Simulation summary

- Mn2SiWO7 (space group #8): GGA-PBEsol cell volume (22 atoms) 275.7 Å³, volume per atom 12.53 Å³
- WNi3P5 (space group #44): r2SCAN+rVV10 cell volume (Z = 2) 247.1 Å³
- Ba4O3F (space group Pm-3m): GGA-PBEsol cell volume (Z = 1) 163.5 Å³, volume per atom 20.44 Å³
- Cu3FePdO8 (space group #160): r²SCAN cell volume (hexagonal axes, 39 atoms) 426.3 Å³, volume per atom 10.93 Å³
- Mg4BeCdTe6 (space group #8): optPBE-vdW cell volume 783.9 Å³, number of formula units Z 2
- FrCs2K3Br6 (space group #12): r2SCAN+rVV10 cell volume 984.2 Å³, number of formula units Z 2
- D019 MoCo3: GGA-PBE cell volume (8 atoms) 92.10 Å³
- MgZn3O4 (space group #156): PET-MAD-S 1.6 (machine-learned potential) cell volume 94.39 Å³, number of formula units Z 1
- WZ aluminum arsenide: GGA-PBEsol cell volume (4 atoms) 91.65 Å³
- Ca3Al2O6 (tricalcium aluminate) (space group #139): r²SCAN cell volume (22 atoms) 251.9 Å³
- CdPSe3 (space group #148): rev-vdW-DF2 cell volume (hexagonal axes) 748.7 Å³, number of atoms in the cell 30, volume per atom 24.96 Å³
- Ca8Pt7CF48 (space group #148): r2SCAN0 cell volume (hexagonal axes) 2721 Å³, number of atoms in the cell 192, volume per atom 14.17 Å³
- KNaCd2BiSb (space group #8): GGA-PBEsol cell volume (12 atoms) 358.1 Å³, volume per atom 29.84 Å³
- ScPtZn (space group #189): r²SCAN cell volume (9 atoms) 155.4 Å³
- L10 VRh: SG4 cell volume (2 atoms) 26.44 Å³
- Zr2N2S (space group #164): DFT-LDA cell volume 69.80 Å³, number of atoms in the cell 5
- Ag2Mg2SiO5 (space group #11): r²SCAN cell volume 278.8 Å³, number of atoms in the cell 20, volume per atom 13.94 Å³
- AuF3 (space group R-3m): HSE cell volume (hexagonal axes) 212.9 Å³, number of formula units Z 3
- Ta7Ni (space group #229): WC cell volume 269.1 Å³, number of atoms in the cell 16, volume per atom 16.82 Å³
- Ga2Se3 (space group I41md): GGA-PBEsol cell volume 550.7 Å³, number of formula units Z 4, volume per atom 27.54 Å³
- Ba4Sb5I2 (space group #139): optB86b-vdW cell volume (Z = 2) 812.7 Å³
- Mg2SnPBr3 (space group P4/mmm): DFT-LDA cell volume (Z = 1) 169.8 Å³, volume per atom 24.26 Å³
- CrTi2HfN4 (space group #65): GGA-PBEsol cell volume (16 atoms) 153.0 Å³
- K2MnTiBr6 (space group #26): r2SCAN+U+rVV10 cell volume (Z = 2) 597.4 Å³